## Pb$_2$ZnO$_2$Cl$_2$ (space group C2/m), ultrathin sheet, 1L nanosheet
r2SCAN+rVV10 results
energy of cleavage: 0.40 J m-2

## Rb$_2$ZrCl$_4$Br$_2$ (space group I4/m)
PBEsol results
K$_0$: 10 GPa

## H-type La$_2$Si$_2$O$_7$, Zr substituting for La, 2i, frac. coords. 0.24 0.72 0.35, growth conditions minimizing the defect's E$_{form}$
r2SCAN with HSE06 band edges results
remark: further charges may be stable
midgap formation energy: 0.62 eV

## CsNaSeF6 (space group P312)
r²SCAN results
ε$_s$: 12.2

## AgCu2AsS4 (space group I-42m), S vacancy, in the growth that favours it most
r2SCAN with HSE06 band edges results
remark: further charges may be stable
midgap formation energy: 0.76 eV

## Sc$_4$AsTe$_3$ (space group Cmmm)
Eliashberg theory (on r2SCAN's linear response, with PBEsol's spin-orbit correction) results
linear specific heat coefficient γ$_{el}$ (r2SCAN, incl. any SOC correction): 13.82 mJ/(mol K²)
anisotropic Eliashberg T$_c$ (r2SCAN, with any spin-orbit correction): 0.0 K
electron-phonon coupling constant λ: 0.31
superconducting transition temperature from isotropic Eliashberg theory: 0.0 K
λ⟨ω²⟩ (r2SCAN, with any SOC correction): 107 meV²
α²F-weighted log-average phonon energy from r2SCAN, including any correction for SOC: 15.5 meV

## Zr2WRh (space group P4/mmm)
PET-OMat-S (machine-learned potential) results
K$_0$: 163 GPa

## TaV$_2$ contact to ZnO(0001)
r²SCAN results
interfacial energy σ: -1.45 J m-2

## Ca5Mg3Cl16 (space group Cm)
r2SCAN+rVV10 results
energy above the convex hull: 34 meV per atom
cohesive energy: 4.12 eV atom⁻¹
D$_{calc}$: 2.23 g/cm^3

## La2Mg16Ga (space group R3m)
r²SCAN results
shear modulus μ: 33.6 GPa
elastic modulus: 79.1 GPa
transverse contraction ratio: 0.18
D$_{calc}$: 2.66 g/cm^3
inverse volume compressibility: 40.7 GPa
universal elastic anisotropy (A$_U$): 0.06

## K$_6$H$_2$ClF$_3$ (space group Cm)
DD-r2SCANH+SOC results
calculated E$_g$^dir: 7.059 eV

## DyMoO4F (space group P21/c), at 300 K
r²SCAN results
cutoff frequency for 50% of the phonon heat transport: 44 cm⁻¹
cutoff frequency for 90% of the phonon heat transport: 220 cm⁻¹

## K$_2$CuC$_2$O$_6$ (space group Fdd2), P = 9 GPa
HISS results
calculated E$_{gap}$: 5.00 eV

## PNSe (space group Pca2$_1$), non-spin-polarized
r2SCAN+rVV10 results
volume per atom: 16.7 Å³/atom

## LaGaOS$_2$ (space group Pbcm)
r²SCAN results
La rms displacement from equilibrium along a, ⟨u_a²⟩^(1/2), at 298 K: 0.089 angstrom
u$_{rms}$(La) along b at 298 K: 0.079 angstrom
u$_{rms}$ of La along c at 298 K: 0.093 angstrom
Ga rms displacement from equilibrium along a, ⟨u_a²⟩^(1/2), at 298 K: 0.075 angstrom
u$_{rms}$(Ga) along b at 298 K: 0.082 angstrom
u$_{rms}$ of Ga along c at 298 K: 0.082 angstrom

## La2MgAg3Sn4 (space group P-4m2)
r²SCAN results
mean Bader atomic volume of lanthanum: 25.4 Å3
mean Bader atomic volume of magnesium: 7.2 Å3
mean Bader atomic volume of silver: 23.8 Å3
mean Bader atomic volume of tin: 30.3 Å3

## La$_2$Zn$_4$Al$_3$Si (space group P$\bar{4}$m2)
r²SCAN results
D$_{calc}$: 5.50 g/cm^3

## CsBeCrSe$_3$ (space group Cmcm), for T = 600 K
r2SCAN+rVV10 results
cutoff frequency for 50% of the phonon heat transport: 60 cm⁻¹
cutoff frequency for 90% of the phonon heat transport: 150 cm⁻¹

## ZnO, pair made of Sn substituting for Zn and Si substituting for Zn
HSE06 results
remark: Si_Zn–Sn_Zn(+4) may not be converged
defect magnetic moment μ in the q = +4 state: 0 μ_B

## Rb2CuCl4 (space group Cmce)
r2SCAN+rVV10 shifted to the HSE06 gap results
real part of the refractive index for E ∥ a at 589 nm: 1.77
RI at 589 nm (along b): 1.99
index of refraction for c-polarized light (589 nm): 1.99

## Y$_3$Fe$_2$B$_2$N$_3$(100) (space group I4/mmm), slab thickness = 6.8 Å
PBEsol results
γ$_{surf}$: 2.42 J m-2

## SrGe(BO$_3$)$_2$ (space group R$\bar{3}$), for T = 600 K
r²SCAN results
lattice component of thermal conductivity (κ$_l$): 4.8 W m⁻¹ K⁻¹
κ$_L$ (isotopically pure): 4.9 W m⁻¹ K⁻¹
lattice thermal conductivity including grain-boundary scattering (100 nm grains): 3.7 W m⁻¹ K⁻¹
lattice contribution to the thermal diffusivity: 1.5 mm²/s
constant-volume heat capacity: 3.22 MJ/(m³ K)
mode-heat-capacity-weighted average anharmonic linewidth as a percentage of frequency: 2.7

## NbMnPt6 (space group P4/mmm)
r²SCAN results
unscreened Drude ħω_p: 3.53 eV
lowest principal unscreened plasma frequency: 3.30 eV
total solar absorptance of an opaque surface: 38 %
visible light transmittance of a 10 nm film: 10 %
spectral width of the hyperbolic regime: 0.00 eV
mean interband ε″ (800–2500 nm): 40

## Al$_2$WO$_6$ (space group P$\bar{3}$1m), electron carriers
r2SCAN with spin–orbit coupling results
thermoelectric power (TEP) at 600 K with doping of 1e+18 per cubic centimetre: -809 μV K⁻¹
thermoelectric power (TEP) at 600 K with doping of 1e+19 per cubic centimetre: -611 μV K⁻¹
thermoelectric power (TEP) at 600 K with doping of 1e+20 per cubic centimetre: -413 μV K⁻¹
thermoelectric power (TEP) at 600 K with doping of 1e+21 per cubic centimetre: -217 μV K⁻¹

## Mg$_2$Cd$_3$S$_5$ (space group R$\bar{3}$m), -1% (10$\bar{1}$0) biaxial strain
WC results
calculated E$_{gap}$: 0.92 eV

## Ba$_3$Ge$_2$Te$_6$ (space group I4/mmm)
r2SCAN+rVV10 results
volume per atom: 37.1 Å³/atom

## 4H-SnSe$_2$ (space group P6$_3$mc)
r2SCAN+rVV10 results
energy above the convex hull: 0.0 meV per atom
cohesive energy: 3.40 eV atom⁻¹
D$_{calc}$: 5.82 g/cm^3
formation energy per atom including spin-orbit coupling: -0.439 eV atom⁻¹
observed: SnSe2 (P-3m1): cohesive energy 3.03 eV per atom (heats of formation), formation enthalpy -121.34 kJ/mol; SnSe2 (trigonal, P-3m1): density 6.01 g/cm³

## C$_9$H$_{12}$Cu$_2$N$_8$O$_3$ (space group P$\bar{1}$)
r2SCAN+rVV10 results
mean Bader atomic volume of copper: 9.9 Å3
mean Bader atomic volume of carbon: 7.2 Å3
mean Bader atomic volume of oxygen: 14.4 Å3
mean Bader atomic volume of nitrogen: 16.5 Å3
mean Bader atomic volume of hydrogen: 5.5 Å3

## Cu2CdSiTeS3 (space group Cm)
derived from AMSET without the carriers' screening of phonons (r2SCAN's bands fitted to HSE06's, with spin-orbit coupling), and from the phonons' Boltzmann equation (r2SCAN) results
dimensionless figure of merit at 600 K, optimized over hole concentration, with the phonon thermal conductivity scaled from 300 K: 0.48

## OsBr$_3$Cl$_2$ (space group P$\bar{1}$)
r2SCAN+rVV10 results
magnetic moment per atom: 0.00 Bohr magnetons per atom

## Hf$_2$Ni$_9$Al (space group P4/mmm)
r²SCAN results
electric field gradient V$_{zz}$ at Hf: 1.10 ×10²¹ V/m²
(V$_{xx}$ − V$_{yy}$)/V$_{zz}$ at the Hf site: 0.00
absolute value of eQV_zz/h at the hafnium nucleus: 90.0 MHz
highest zero-field quadrupole resonance frequency of the Hf nuclei: 19.3 MHz
electric field gradient V$_{zz}$ at Al: -0.17 ×10²¹ V/m²
(V$_{xx}$ − V$_{yy}$)/V$_{zz}$ at the Al site: 0.00

## Y3Pd4In7 (space group C2/m)
r²SCAN results
unscreened Drude ħω_p: 3.59 eV
lowest principal unscreened plasma frequency: 2.65 eV
first (lowest) plasmon energy: 12.13 eV
negative of the ratio of the real to the imaginary part of the permittivity at 633 nm: 0.60
total solar absorptance of an opaque surface: 36 %
visible light transmittance of a 10 nm film: 30 %